crystal  space group  theory  net magnetisation [μB per formula unit]
Ti6Pd5Sn  Cmmm  DFT-r2SCAN  0.00
tetragonal magnesium dihydride  -  DFT-r2SCAN  0.00
defect chalcopyrite mercury gallium telluride  -  DFT-HSE06  0.00
ZrNi6Ga6  Immm  DFT-r2SCAN  0.99
WTc4N3  P-6m2  DFT-r2SCAN  0.00
zinc manganese selenide ZnMnSe<sub>2</sub>  I-42d, tetragonal  r2SCAN+rVV10  0.00
potassium manganese arsenide KMnAs<sub>4</sub>  C2, monoclinic  DFT-r2SCAN  0.00
silver copper palladium chloride Ag<sub>2</sub>CuPdCl<sub>6</sub>  P1, triclinic  r2SCAN+rVV10  0.00